Formula, Symmetry, System, Theory, Calculated band gap [eV]
Na2LiFeH6, Fm-3m, -, DFT (PBEsol), 0.00
La4GeSi3, Pmm2, -, SCAN, 0.00
ZrSnSSe3, "Cm, monoclinic", -, optB88-vdW, 0.49
Bi2AmO4At, "P4/mmm, tetragonal", -, HSE06 hybrid DFT, 1.19
CaPd3Au, "Imma, orthorhombic", -, r2SCAN meta-GGA, 0.00
Pd6AgAu, C2/m, -, HSE06 hybrid DFT, 0.00
TlAgSeCl6, P312, -, HSE06 hybrid DFT, 2.66
Y3ZnAg2, "P-3m1, trigonal", -, DFT (PBEsol), 0.00
MgLa2TiO6, "C2/m, monoclinic", "uniaxial [001] strain of +2.4%, laterally clamped", HISS, 5.64
K2TiBr4I2, "C2/m, monoclinic", -, HSE06 hybrid DFT, 2.44
Mg6SnO8, "Fm-3m, cubic", -1.5% (001) biaxial strain, r²SCAN0, 6.85
Rh2VIn, "I4/mmm, tetragonal", -, r2SCAN meta-GGA, 0.00